When free holes in CuCdAlS3 (Cm) is calculated with HSE06 + SOC, the Seebeck coefficient at 300 K (doping 1e+18 per cm³) is 598 μV/K, the Seebeck coefficient at 300 K (doping 1e+19 per cm³) is 399 μV/K, the Seebeck coefficient at 300 K (doping 1e+20 per cm³) is 202 μV/K and the Seebeck coefficient at 300 K (doping 1e+21 per cm³) is 41 μV/K.

When YVRu2 (P4/mmm) is calculated with r²SCAN, the site moments (V) is 0.20 μB.

When n-type conduction in Ba2RuH6 (Fm-3m) is calculated with HSE06 + SOC, the highest power factor over relaxation time (300 K) is 32 ×10¹⁰ W/(m K² s), the highest power factor over relaxation time (600 K) is 57 ×10¹⁰ W/(m K² s) and the highest power factor over relaxation time (900 K) is 75 ×10¹⁰ W/(m K² s).

Experiment gives TiO2 (Pbca) a density of 4.1 g/cm³ (brookite, mineral specific gravity). Experiment gives TiO2 (phase not stated) a cohesive energy of 6.59 eV per atom (atomization enthalpy at 298 K, from measured heats, thermochemical cycle). We ran r²SCAN on brookite TiO2 and found that its density is 4.13 g/cm³, its energy above competing phases is -147 meV/atom and its cohesive energy is 6.76 eV/atom.

When beta-GaSe is calculated with r2SCAN + SOC, the undoped Seebeck coefficient (a, 900 K) is -663 μV/K and the undoped Seebeck coefficient (c, 900 K) is 393 μV/K.

When BiNiSe (P213) is calculated with PBEsol + SOC, the plasma energy is 2.8 eV, the root mean square Fermi speed is 0.32 ×10⁶ m/s, the states of both spins at Fermi level is 0.58 per eV per atom, the electron phonon coupling lambda is 0.32, the transport electron phonon coupling is 0.31 and the phonon energy below which half of the transport coupling lies is 15 meV.

We ran r2SCAN+rVV10 on Na2Ag2TiS4 (I-42m) and found that its quadrupole coupling size (S) is 7.17 MHz and its highest NQR line (S) is 3.74 MHz.

We ran DFT-LDA on Cu3Ga (I4/mmm) (remark: doubtful: it includes the strain energy of another functional's geometry) and found that its formation energy is -0.11 eV per atom.

When HfZr3Nb4N4 (I4mm) is calculated with MACE-MPA-0 (machine-learned potential), the lowest optical phonon at the zone centre (negative if imaginary) is 102.3 cm⁻¹.

When the ScGa2/InP(001) interface is calculated with r²SCAN, the interface energy is 0.06 J/m².

When EuSb2O4I (P4/mmm) is calculated with GGA-PBEsol, the lowest optical phonon at the zone centre (negative if imaginary) is 60.99 cm⁻¹.

When FeNi5 (P-62m) is calculated with HSE, the volume is 11.3 Å³ per atom.

We ran r²SCAN on Ti3TaGa2C2 (P3m1) and found that its field gradient Vzz (Ta) is 7.31 ×10²¹ V/m², its field gradient's asymmetry (Ta) is 0.00, its quadrupole coupling size (Ta) is 561 MHz and its highest NQR line (Ta) is 120 MHz.

When cubic RbBH4 (F-43m) is calculated with r²SCAN, the nearest neighbours (B–H) is 1.22 Å and the nearest neighbours (Rb–H) is 2.93 Å.

We ran r2SCAN+rVV10 on C26H24N6O8 (P-1) and found that its electrons per atom (filled shells, N 2p) is 3.1 and its band centre from the valence band top (filled shells, N 2p) is -5.89 eV.

We ran r²SCAN on Nb2Se2S (P21/m) and found that its mean Bader basin volume (Nb) is 14.0 Å³, its mean Bader basin volume (Se) is 24.9 Å³ and its mean Bader basin volume (S) is 21.7 Å³.

We ran r²SCAN on MgCd3O4 (Cmmm) and found that its electronic permittivity is 4.96, its ionic permittivity is 13.7, its refractive index is 2.23, its birefringence is 0.011, its reflectance below the gap is 0.145 and its electronic polarisability is 13.3 Å³ per formula unit.

We ran r2SCAN + SOC on n-type conduction in Ba2PrSbO6 (R-3) and found that its highest power factor over relaxation time (300 K) is 11 ×10¹⁰ W/(m K² s), its highest power factor over relaxation time (600 K) is 30 ×10¹⁰ W/(m K² s) and its highest power factor over relaxation time (900 K) is 50 ×10¹⁰ W/(m K² s).

When a nitrogen substitutional on oxygen in Na8Ga2O7 (P21/c) (site 4e at 0.4 0.7 0.72, in the growth that favours it most) is calculated with r2SCAN with HSE06 band edges, the formation energy with Fermi level in mid gap is 1.69 eV.

When CaIrPdSn2 (P4/nmm) is calculated with r²SCAN, the plasma frequency is 4.33 eV, the rms Fermi velocity is 5.59 ×10⁵ m/s, the resistivity times mean free path is 15.6 ×10⁻¹⁶ Ω m², the lowest plasma frequency is 3.11 eV, the highest plasma frequency is 4.82 eV and the resistivity times mean free path along best axis is 12.6 ×10⁻¹⁶ Ω m².

When Zn17Ga2 (R-3m) is calculated with r²SCAN, the field gradient Vzz (Ga) is -3.11 ×10²¹ V/m², the field gradient's asymmetry (Ga) is 0.00, the quadrupole coupling size (Ga) is 12.9 MHz and the highest NQR line (Ga) is 6.43 MHz.

When Si0.28125Ge0.71875/Si on Si0.28125Ge0.71875(001) is calculated with HSE06 + SOC, the electron barrier from the first layer into the second is -0.662 eV, the hole barrier from the first layer into the second is 0.380 eV, the calculated first layer's gap is 0.931 eV and the calculated second layer's gap is 0.648 eV.

When KCuUS3 (010) (Cmcm) (outermost layer K, subsurface 2 S) is calculated with r²SCAN, the tensile surface stress averaged over directions is -0.2 N/m.

When Rb2PdPu3O12 (R-3) is calculated with r2SCAN+U, the energy above hull is 103 meV/atom and the density is 6.31 g/cm³.

We ran r²SCAN on SrCoC (P21/c) (remark: metallic, and in good metals electrons carry most of the heat) and found that its bulk over shear modulus is 2.02, its longitudinal sound speed is 5.18 km/s, its transverse sound speed is 2.83 km/s, its mean sound speed is 3.15 km/s, its Debye temperature is 373 K and its minimum lattice thermal conductivity is 0.95 W/(m K).

When Na5Pr4Ge4O16F (I-4) is calculated with r²SCAN, the electrons per atom (filled shells, O 2p) is 5.0, the band centre from the valence band top (filled shells, O 2p) is -1.55 eV, the electrons per atom (filled shells, F 2p) is 5.6 and the band centre from the valence band top (filled shells, F 2p) is -3.10 eV.

We ran HSE on SrCaY4S8 (R3m) and found that its calculated least direct gap is 3.51 eV and its calculated band gap with spin-orbit coupling is 3.46 eV.

We ran r²SCAN on CaRuCu (Imma) and found that its mean Bader charge (Ca) is 1.30 e, its mean Bader charge (Ru) is -0.87 e and its mean Bader charge (Cu) is -0.43 e.

We ran WC on HfPdCuSi2 (I-4m2) and found that its density of states within about 0.2 eV of the Fermi level is 0.269 states/eV per atom.

We ran HSE06 + SOC on holes in Al2S3 (R-3c) and found that its highest power factor over relaxation time (300 K) is 16 ×10¹⁰ W/(m K² s), its highest power factor over relaxation time (600 K) is 40 ×10¹⁰ W/(m K² s) and its highest power factor over relaxation time (900 K) is 68 ×10¹⁰ W/(m K² s).

When WC-type HfS (P-6m2) is calculated with r²SCAN, the mean Bader charge (Hf) is 1.43 e and the mean Bader charge (S) is -1.43 e.

We ran r2SCAN+rVV10 on F-43m GaP(110) on Fm-3m CeO2(110) and found that its work of separation is 1.46 J/m², its shortest distance across is 1.91 Å and its interface dipole is 2.27 eV.